1. MgPt2 [C2/m]: r2SCAN unscreened Drude ħω_p 4.79 eV, smallest eigenvalue of the unscreened plasma frequency tensor 3.93 eV, quasi-static Q_LSPR (−ε1/ε2) at 633 nm 0.28, solar-weighted absorptance of an optically thick sample 35 %, luminous transmittance T_lum for a 10 nm thin film 24 %, spectral width of the indefinite-permittivity range 0.00 eV
2. AuTe2Cl [Cmcm], (001) face, outermost layer Te, subsurface AuCl: r2SCAN+rVV10 E_surf 0.88 J m-2
3. CaGe2O5 [Pbam], substitutional lithium on the calcium site (Li_Ca), under the most favorable growth conditions for the defect: r2SCAN with HSE06 band edges (remark: further charges may be stable) formation energy (EF = Eg/2) 1.22 eV
4. intermetallic VAu3 [P4/mmm]: LDA (remark: not the ground state; doubtful) formation energy per atom -0.03 eV atom⁻¹
5. Zr2Fe3Ni [R-3m], (11-23) surface: r2SCAN E_surf 2.30 J m-2
6. HfZrO4 [Pc], Ga on Hf's site next to Ta on Hf's site, an ordered alloy: PBE0 (remark: the host may rearrange around Ga_Hf–Ta_Hf(+2)) (+/2+) thermodynamic transition level above the valence band edge 0.78 eV
7. intermetallic Ni3Ga7 [Im-3m]: r2SCAN one-dimensional r.m.s. amplitude of vibration of nickel atoms at 298 K 0.075 Å, one-dimensional r.m.s. amplitude of vibration of gallium atoms at 298 K 0.101 Å
8. intermetallic V4ReRu [P4/mmm]: r2SCAN optical dielectric constant (real part, 633 nm) 12, imaginary part of the dielectric constant at a wavelength of 633 nm 32
9. GeSiON2 [Cm]: HSE06 calculated energy band gap 5.26 eV
10. strontium calcium sulfide (Sr3CaS4) [Cmmm], free carriers (electrons): HSE06 + spin-orbit coupling thermopower S with 1e+18 carriers/cm³ at 300 K -494 μV/K, thermopower S with 1e+19 carriers/cm³ at 300 K -299 μV/K, thermopower S with 1e+20 carriers/cm³ at 300 K -125 μV/K, thermopower S with 1e+21 carriers/cm³ at 300 K -31 μV/K
11. intermetallic HfZrTiIn [P4/nmm]: r2SCAN stiffness coefficient c11 152 GPa, stiffness coefficient c12 96.4 GPa, stiffness coefficient c13 62.0 GPa, stiffness coefficient c33 135 GPa, stiffness coefficient c44 65.4 GPa, stiffness coefficient c66 96.6 GPa
12. ZrNCl on Mo0.75W0.25S2: r2SCAN+rVV10 with HSE06 band edges conduction-band offset (ZrNCl minus Mo0.75W0.25S2) -0.427 eV
13. Ca3Mg2FeC6O18 [P-1]: r2SCAN+U average volume per atom 10.8 A^3/atom
14. francium sodium molybdenum fluoride (Fr2NaMo3F12) [R-3m]: r2SCAN+U calculated energy band gap 3.63 eV
15. calcium nickel copper arsenide (Ca3Ni2Cu2As4) [P-3m1]: r2SCAN Bader partial charge averaged over Ca sites 1.42 e, Bader partial charge averaged over Ni sites 0.06 e, Bader partial charge averaged over Cu sites -0.18 e, Bader partial charge averaged over As sites -1.01 e
16. rhodium arsenide (Rh3As2) [P-4m2]: r2SCAN shortest Rh–As bond length 2.39 Å
17. SiO2–Sc2O3–Y2O3–Al2O3 glass (52.9 mol% SiO2, 19.9 mol% Sc2O3, 14.7 mol% Y2O3, 12.5 mol% Al2O3): a learned potential volumetric mass density 3.424 g/cc, atom density 77.298 atoms/nm³, coordination number averaged over all cations 5.105
18. SnCdAg2Te3S [P1], (100) face: r2SCAN E_surf 0.25 J m-2
19. intermetallic YZr3Ru4 [R-3m]: r2SCAN density of states at the Fermi energy 0.26 per eV per atom
20. intermetallic Co4Ti3Fe [Im-3m]: r2SCAN total magnetic moment per atom 0.94 Bohr magnetons per atom
21. neodymium thorium nitride (Nd3Th4N7) [R3]: PBEsol average volume per atom 16.8 A^3/atom
22. PbH2F6 [C2/c]: r2SCAN+rVV10 electron effective mass m* 0.77 m_e
23. barium aluminum oxide (BaAl4O7) [Pnma], substitutional carbon on the oxygen site (C_O), position 8d, fractional coordinates 0.19, 0.53, 0.15, growth limit with the lowest E_form for this defect: r2SCAN with HSE06 band edges formation energy (charge +4, Fermi level at VBM) -7.06 eV, formation energy (charge +3, Fermi level at VBM) -4.20 eV, formation energy (charge +2, Fermi level at VBM) -1.27 eV, formation energy (charge +1, Fermi level at VBM) 1.69 eV, formation energy (charge -1, Fermi level at VBM) 7.11 eV, formation energy (charge -2, Fermi level at VBM) 11.33 eV
24. Zn2VO(PO4)2 [I4cm]: r2SCAN+U rms thermal displacement of O atoms parallel to c at 298 K 0.141 Å, rms vibrational amplitude of oxygen in a direction perpendicular to c at 298 K 0.121 Å
25. Sr3YFeO6 [R-3c], (11-20) surface, ending in 2 Sr over 2 O, from the bulk band edges: HSE06 surface EA 0.71 eV
26. chloroform (CHCl3) [Pnma]: r2SCAN+rVV10 distance to the convex hull 60 meV/atom, E_coh 3.15 eV atom⁻¹, ρ_calc 2.05 g/cc
27. lead mercury sulfide (Pb4HgS5) [I4/mmm]: HSE06 calculated energy band gap 0.61 eV
28. intermetallic Sr3Au4Al4 [I-43m]: r2SCAN B0 69 GPa
29. Al2PAs [I-42d]: PBEsol speed of sound (shear waves, polycrystal) 3.730 km/s, elastic Debye temperature θD 443.8 K
30. strontium gallium tin telluride (Sr2GaSnTe5) [Cmc21]: r2SCAN+rVV10 ρ × λ (worst axis) 276 ×10⁻¹⁶ Ω m²
31. mercurous tungstate (Hg2WO4) [C2/c], at T = 300 K: r2SCAN+rVV10 median mean free path of heat-carrying phonons 22 nm, median group speed of heat-conducting phonon modes 1.7 km/s, median lifetime of the phonons responsible for heat conduction 15 ps
32. cerium uranium chloride (CeUCl6) [P-6]: HSE06 calculated energy band gap 2.54 eV